Calculated properties

We ran r²SCAN on La3OsO7 (space group Cmcm) and found that its vibrational free energy (50 K) is 55 meV/atom, its vibrational free energy (100 K) is 52 meV/atom, its vibrational free energy (200 K) is 40 meV/atom, its vibrational free energy (298 K) is 20 meV/atom, its vibrational free energy (600 K) is -82 meV/atom and its vibrational free energy (1000 K) is -273 meV/atom. We ran r²SCAN+rVV10 on Sr3BiAs (space group Pmmn) and found that its vibrational free energy (50 K) is 17 meV/atom, its vibrational free energy (100 K) is 9 meV/atom, its vibrational free energy (200 K) is -22 meV/atom, its vibrational free energy (298 K) is -64 meV/atom, its vibrational free energy (600 K) is -239 meV/atom and its vibrational free energy (1000 K) is -531 meV/atom. We ran r²SCAN+rVV10 on Tl2HfSe3 (space group P21/m) and found that its vibrational free energy (50 K) is 16 meV/atom, its vibrational free energy (100 K) is 7 meV/atom, its vibrational free energy (200 K) is -26 meV/atom, its vibrational free energy (298 K) is -70 meV/atom, its vibrational free energy (600 K) is -251 meV/atom and its vibrational free energy (1000 K) is -551 meV/atom. We ran r²SCAN+rVV10 on potassium bromide (KBr) (space group #221) and found that its vibrational free energy (50 K) is 16 meV/atom, its vibrational free energy (100 K) is 8 meV/atom, its vibrational free energy (200 K) is -23 meV/atom, its vibrational free energy (298 K) is -66 meV/atom, its vibrational free energy (600 K) is -243 meV/atom and its vibrational free energy (1000 K) is -537 meV/atom. When calcium silver gallium fluoride (CaAg$_2$GaF$_8$) (space group #10) is calculated with r²SCAN, the vibrational free energy (50 K) is 43 meV/atom, the vibrational free energy (100 K) is 39 meV/atom, the vibrational free energy (200 K) is 23 meV/atom, the vibrational free energy (298 K) is -3 meV/atom, the vibrational free energy (600 K) is -122 meV/atom and the vibrational free energy (1000 K) is -338 meV/atom. When silver gold sulfide (Ag$_3$AuS$_2$) (space group #214) is calculated with r²SCAN, the vibrational free energy (50 K) is 20 meV/atom, the vibrational free energy (100 K) is 12 meV/atom, the vibrational free energy (200 K) is -19 meV/atom, the vibrational free energy (298 K) is -61 meV/atom, the vibrational free energy (600 K) is -234 meV/atom and the vibrational free energy (1000 K) is -523 meV/atom. When silver manganese titanium sulfide (Ag$_3$Mn$_3$TiS$_8$) (space group #166) is calculated with r²SCAN, the vibrational free energy (50 K) is 30 meV/atom, the vibrational free energy (100 K) is 25 meV/atom, the vibrational free energy (200 K) is 4 meV/atom, the vibrational free energy (298 K) is -27 meV/atom, the vibrational free energy (600 K) is -167 meV/atom and the vibrational free energy (1000 K) is -412 meV/atom. When ordered Mg$_{0.25}$Zn$_{0.75}$F$_2$ (space group #8) is calculated with r²SCAN, the vibrational free energy (50 K) is 49 meV/atom, the vibrational free energy (100 K) is 46 meV/atom, the vibrational free energy (200 K) is 33 meV/atom, the vibrational free energy (298 K) is 11 meV/atom, the vibrational free energy (600 K) is -96 meV/atom and the vibrational free energy (1000 K) is -295 meV/atom. When BaSr$_{11}$Al$_4$O$_{16}$F$_4$ (space group #89) is calculated with r²SCAN, the vibrational free energy (50 K) is 55 meV/atom, the vibrational free energy (100 K) is 53 meV/atom, the vibrational free energy (200 K) is 40 meV/atom, the vibrational free energy (298 K) is 19 meV/atom, the vibrational free energy (600 K) is -83 meV/atom and the vibrational free energy (1000 K) is -276 meV/atom. When strontium chromium oxide (SrCr$_2$O$_4$) (space group #59) is calculated with r²SCAN+U, the vibrational free energy (50 K) is 70 meV/atom, the vibrational free energy (100 K) is 69 meV/atom, the vibrational free energy (200 K) is 62 meV/atom, the vibrational free energy (298 K) is 48 meV/atom, the vibrational free energy (600 K) is -30 meV/atom and the vibrational free energy (1000 K) is -189 meV/atom. We ran r²SCAN on strontium tin sulfide (SrSnS$_3$) (space group #63) and found that its vibrational free energy (50 K) is 33 meV/atom, its vibrational free energy (100 K) is 30 meV/atom, its vibrational free energy (200 K) is 12 meV/atom, its vibrational free energy (298 K) is -16 meV/atom, its vibrational free energy (600 K) is -146 meV/atom and its vibrational free energy (1000 K) is -377 meV/atom. We ran r²SCAN on europium copper phosphide (EuCuP) (space group #194) and found that its vibrational free energy (50 K) is 30 meV/atom, its vibrational free energy (100 K) is 26 meV/atom, its vibrational free energy (200 K) is 6 meV/atom, its vibrational free energy (298 K) is -25 meV/atom, its vibrational free energy (600 K) is -163 meV/atom and its vibrational free energy (1000 K) is -404 meV/atom. We ran r²SCAN on Cu$_2$HgSnSe$_3$S (space group #8) and found that its vibrational free energy (50 K) is 25 meV/atom, its vibrational free energy (100 K) is 18 meV/atom, its vibrational free energy (200 K) is -7 meV/atom, its vibrational free energy (298 K) is -44 meV/atom, its vibrational free energy (600 K) is -200 meV/atom and its vibrational free energy (1000 K) is -466 meV/atom. We ran r²SCAN+rVV10 on silver copper aluminum telluride (AgCuAl$_2$Te$_4$) (space group #121) and found that its vibrational free energy (50 K) is 27 meV/atom, its vibrational free energy (100 K) is 21 meV/atom, its vibrational free energy (200 K) is -4 meV/atom, its vibrational free energy (298 K) is -39 meV/atom, its vibrational free energy (600 K) is -191 meV/atom and its vibrational free energy (1000 K) is -452 meV/atom. We ran r²SCAN on calcium hafnium titanium oxide (Ca$_2$HfTiO$_6$) (space group #14) and found that its vibrational free energy (50 K) is 62 meV/atom, its vibrational free energy (100 K) is 61 meV/atom, its vibrational free energy (200 K) is 52 meV/atom, its vibrational free energy (298 K) is 35 meV/atom, its vibrational free energy (600 K) is -52 meV/atom and its vibrational free energy (1000 K) is -225 meV/atom. When Ca2Sn3O8 (space group P63mc) is calculated with r²SCAN, the vibrational free energy (50 K) is 65 meV/atom, the vibrational free energy (100 K) is 64 meV/atom, the vibrational free energy (200 K) is 55 meV/atom, the vibrational free energy (298 K) is 39 meV/atom, the vibrational free energy (600 K) is -47 meV/atom and the vibrational free energy (1000 K) is -216 meV/atom. We ran r²SCAN on CeMg2Si2-type BaPd$_2$As$_2$ and found that its vibrational free energy (50 K) is 20 meV/atom, its vibrational free energy (100 K) is 13 meV/atom, its vibrational free energy (200 K) is -14 meV/atom, its vibrational free energy (298 K) is -54 meV/atom, its vibrational free energy (600 K) is -219 meV/atom and its vibrational free energy (1000 K) is -497 meV/atom. We ran r²SCAN on Sr$_3$B$_2$N$_4$ (space group #221) and found that its vibrational free energy (50 K) is 78 meV/atom, its vibrational free energy (100 K) is 75 meV/atom, its vibrational free energy (200 K) is 62 meV/atom, its vibrational free energy (298 K) is 41 meV/atom, its vibrational free energy (600 K) is -60 meV/atom and its vibrational free energy (1000 K) is -246 meV/atom. When nickel boride (Ni$_3$B) (space group #63) is calculated with r²SCAN, the vibrational free energy (50 K) is 52 meV/atom, the vibrational free energy (100 K) is 50 meV/atom, the vibrational free energy (200 K) is 39 meV/atom, the vibrational free energy (298 K) is 19 meV/atom, the vibrational free energy (600 K) is -81 meV/atom and the vibrational free energy (1000 K) is -270 meV/atom. We ran r²SCAN on Ag2Cr2TiS6 (space group P-31m) and found that its vibrational free energy (50 K) is 37 meV/atom, its vibrational free energy (100 K) is 32 meV/atom, its vibrational free energy (200 K) is 14 meV/atom, its vibrational free energy (298 K) is -14 meV/atom, its vibrational free energy (600 K) is -143 meV/atom and its vibrational free energy (1000 K) is -372 meV/atom. We ran r²SCAN on scandium iron silicide (ScFe$_2$Si$_2$) (space group #57) and found that its vibrational free energy (50 K) is 51 meV/atom, its vibrational free energy (100 K) is 50 meV/atom, its vibrational free energy (200 K) is 40 meV/atom, its vibrational free energy (298 K) is 22 meV/atom, its vibrational free energy (600 K) is -73 meV/atom and its vibrational free energy (1000 K) is -256 meV/atom. When TaCoSr2O6 (space group Fm-3m) is calculated with r²SCAN+U, the vibrational free energy (50 K) is 64 meV/atom, the vibrational free energy (100 K) is 62 meV/atom, the vibrational free energy (200 K) is 52 meV/atom, the vibrational free energy (298 K) is 35 meV/atom, the vibrational free energy (600 K) is -56 meV/atom and the vibrational free energy (1000 K) is -232 meV/atom. When CuAsTe (space group #62) is calculated with r²SCAN, the vibrational free energy (50 K) is 25 meV/atom, the vibrational free energy (100 K) is 19 meV/atom, the vibrational free energy (200 K) is -5 meV/atom, the vibrational free energy (298 K) is -40 meV/atom, the vibrational free energy (600 K) is -191 meV/atom and the vibrational free energy (1000 K) is -451 meV/atom. When MnGe$_2$O$_6$ (space group #136) is calculated with r²SCAN+U, the vibrational free energy (50 K) is 84 meV/atom, the vibrational free energy (100 K) is 83 meV/atom, the vibrational free energy (200 K) is 78 meV/atom, the vibrational free energy (298 K) is 68 meV/atom, the vibrational free energy (600 K) is 3 meV/atom and the vibrational free energy (1000 K) is -137 meV/atom.